Calculated properties

At the r2SCAN level, Cs2KCuF6 double perovskite shows an elastic tensor component C11 of 78.0 GPa, an elastic tensor component C12 of 22.5 GPa and an elastic tensor component C44 of 16.5 GPa.
According to AM05, Ra2SrBr6 [P-62m] has a calculated band-gap energy of 3.67 eV.
According to r2SCAN, Lu3Pt4 [R-3] has a Lu–Pt nearest-neighbor distance of 2.80 angstrom and a Pt–Pt nearest-neighbor distance of 2.82 angstrom.
At the r²SCAN+U level, YFeIrO6 [P-31c] shows a volume per atom of 11.6 Å^3/atom.